Simulation summary

Formula; Symmetry; Theory; Doping-limit window width [eV]
tetragonal MgGeP2; I-42d, tetragonal; derived from HSE06, and from the study of doping limits (r²SCAN, against HSE06's band edges); 1.54